nordenskiöldine (B$_{2}$CaO$_{6}$Sn) by r²SCAN -> unit cell volume (hexagonal axes, 30 atoms) 330.3 Å³, volume per atom 11.01 Å³
Cs$_{3}$K$_{2}$RbS$_{6}$ (Imm2, no. 44) by r²SCAN -> conventional cell volume 945.2 Å³, number of atoms in the cell 24, volume per atom 39.39 Å³
AuGaZn$_{4}$ (P4/mmm, no. 123) by PET-OMat-S (machine-learned potential) -> cell volume (6 atoms) 97.28 Å³
Co$_{2}$MoTaTi$_{2}$ (Fmm2, no. 42) by r2SCAN+rVV10 -> cell volume (24 atoms) 343.9 Å³, volume per atom 14.33 Å³
BiSbSeTe2 (R3m) by PBEsol+D3(BJ) -> cell volume V (hexagonal axes, Z = 3) 435.5 Å³, volume per atom 29.04 Å³
In$_{24}$MnO$_{72}$Si$_{23}$ (P312, no. 149) by r²SCAN -> unit cell volume (Z = 1) 1607 Å³
Mg$_{2}$O$_{8}$TeW (P2, no. 3) by PET-OMat-S+D3(BJ) (machine-learned potential) -> unit cell volume 134.3 Å³, number of atoms in the cell 12
Zn2SSe (P3m1) by Stillinger-Weber (force field) -> cell volume 85.66 Å³, number of formula units Z 1
AgCuNSr$_{2}$ (P4/mmm, no. 123) by r²SCAN -> conventional cell volume (Z = 1) 108.8 Å³
Ni2Cu3Al5 (Cm) by PET-OMat-S (machine-learned potential) -> volume of the unit cell (20 atoms) 269.7 Å³, volume per atom 13.48 Å³
CuHg$_{7}$ (I4/mmm, no. 139) by HSE -> unit cell volume (16 atoms) 365.4 Å³
C$_{2}$H$_{7}$O$_{2}$N$_{3}$ (P$\bar{1}$, no. 2) by r2SCAN+rVV10 -> cell volume (28 atoms) 211.7 Å³
B$_{3}$GeNa (Amm2, no. 38) by r²SCAN -> unit cell volume 249.4 Å³, number of atoms in the cell 20, volume per atom 12.47 Å³
GaN$_{4}$Sc$_{2}$Y (C2/m, no. 12) by HISS -> unit cell volume 185.7 Å³, number of formula units Z 2
CuSeO3 (P21/m) by GGA-PBEsol -> volume of the conventional unit cell 224.7 Å³, number of formula units Z 4
AgAl$_{2}$Ni (Fm$\bar{3}$m, no. 225) by PET-OMat-S (machine-learned potential) -> unit cell volume 225.9 Å³, number of atoms in the cell 16, volume per atom 14.12 Å³
AgBa$_{2}$LiP$_{2}$ (P$\bar{6}$m2, no. 187) by r²SCAN -> volume of the conventional unit cell 156.6 Å³, number of formula units Z 1
LiLa2O3H (Immm) by GGA-PBEsol -> volume of the unit cell 168.9 Å³, number of atoms in the cell 14, volume per atom 12.07 Å³
Cl$_{3}$CuHg (C222$_{1}$, no. 20) by r2SCAN+rVV10 -> volume of the unit cell (Z = 4) 487.6 Å³, volume per atom 24.38 Å³
Bi2Te3-type indium(III) telluride (R$\bar{3}$m, no. 166) by r2SCAN+rVV10 -> unit cell volume (hexagonal axes, Z = 3) 464.1 Å³, volume per atom 30.94 Å³
MnAg8 (I4/mmm) by GGA-PBEsol -> cell volume (18 atoms) 296.0 Å³
ordered Hg$_{0.25}$Cd$_{0.75}$S$_{0.875}$Se$_{0.125}$ (P3m1, no. 156) by GGA-PBEsol -> unit cell volume (16 atoms) 406.5 Å³
AsCs$_{8}$I$_{2}$P (C2/m, no. 12) by PET-OMat-S (machine-learned potential) -> cell volume 1447 Å³, number of formula units Z 2
NbO$_{5}$V (C2, no. 5) by r2SCAN+U -> conventional cell volume 313.9 Å³, number of formula units Z 4
WMoSi4C6 (P3m1) by r²SCAN -> unit cell volume 134.2 Å³, number of formula units Z 1
BiNi$_{6}$V (P4/mmm, no. 123) by HSE -> conventional cell volume (8 atoms) 97.24 Å³
zincblende hafnium carbide by GGA-PBE -> unit cell volume 129.0 Å³, number of atoms in the cell 8
Ti6Nb2MoNi3 (Cmmm) by PET-OMat-S (machine-learned potential) -> cell volume V 366.8 Å³, number of formula units Z 2
yttrium oxyiodide (R$\bar{3}$m, no. 166) by r2SCAN+D3(BJ) -> unit-cell volume (hexagonal axes) 422.9 Å³, number of formula units Z 6
GeNi$_{3}$Ru$_{3}$Si$_{5}$ (P4mm, no. 99) by r2SCAN-L -> volume of the unit cell 152.4 Å³, number of atoms in the cell 12
TaMoS2Se2 (P3m1) by PBE+D3(BJ) -> cell volume V (6 atoms) 115.3 Å³
Nb$_{2}$Ni$_{3}$Si$_{4}$ (P$\bar{3}$m1, no. 164) by MACE-MPA-0 (machine-learned potential) -> unit cell volume 131.2 Å³, number of atoms in the cell 9, volume per atom 14.58 Å³